formula; space group; case; functional; result
Ga₃IrScY₂Ge₂; Amm2; -; DFT (r2SCAN); "spectral reflectance R(λ) at 450 nm 52 %; spectral reflectance R(λ) at 550 nm 49 %; spectral reflectance R(λ) at 633 nm 53 %; spectral reflectance R(λ) at 650 nm 53 %"
neodymium platinum silicide NdPtSi; I4₁md; -; DFT (r2SCAN); "Nd 5d orbital occupancy per atom 2.1; centre of gravity of the occupied Nd 5d states with respect to the Fermi energy -2.64 eV; Pt 5d orbital occupancy per atom 9.0; centre of gravity of the occupied Pt 5d states with respect to the Fermi energy -3.87 eV; Si 3p orbital occupancy per atom 3.0; centre of gravity of the occupied Si 3p states with respect to the Fermi energy -2.96 eV"
magnesium cadmium telluride MgCd₃Te₄; I4̄2m; -; r²SCAN+rVV10; calculated VBM–CBM gap 1.64 eV
silver selenide AgSe₅; Cc; -; r²SCAN+rVV10; "Ag-4d N(E_F) per eV per Ag atom 0.20; Se-4p N(E_F) per eV per Se atom 0.39"
strontium cobalt fluoride SrCo₂F₆; P3̄1m; -; r²SCAN+U; "on-site magnetic moment m_Co 2.65 μB; on-site magnetic moment m_F 0.06 μB"
lanthanum copper telluride LaCuTe₂; P2/m; -; r²SCAN+rVV10; net magnetic moment μ 0.00 μB/atom
scandium indium gallium oxide Sc₄InGaO; Cmcm; -; DFT (r2SCAN); "absorption cross section per unit volume of a small sphere in water from 400 to 700 nm 20 μm²/μm³; absorption cross section per unit volume of a small sphere in water from 700 to 1350 nm 5.1 μm²/μm³"
AgIn4GaSe8; P-42m; -; r²SCAN+rVV10 and r²SCAN; "Raman shift of the strongest line 159 cm-1; percentage share of the strongest Raman line in the spectrum's area 22; scattering efficiency of the strongest Raman line 3400 ×10⁻⁹ per cm per sr; spectrally integrated Raman efficiency (all bands) 16000 ×10⁻⁹ per cm per sr; Tr(ε_∞)/3 7.18"
Ti-Nb-Sn compound Ti₂Nb₆Sn; C2/m; -; DFT (r2SCAN); "Bader volume averaged over Ti sites 12.3 Å^3; Bader volume averaged over Nb sites 19.1 Å^3; Bader volume averaged over Sn sites 24.3 Å^3"
zirconium aluminum carbide Zr₂AlC; R3m; lattice fixed to that of Ti₂AlC; DFT (r2SCAN); lowest zone-center optical phonon frequency (negative if imaginary) 214.8 cm-1
Mn2CoPd3; Cmmm; -; SOGGA; volume 13.5 Å³/atom
silver bismuth oxide AgBi₃O₆; P2/m; -; DFT (r2SCAN); "elastic constant C44 21.8 GPa; elastic constant C55 32.1 GPa; elastic constant C66 27.6 GPa; elastic constant C15 -8.5 GPa; elastic constant C25 -5.6 GPa; elastic constant C35 -33.3 GPa"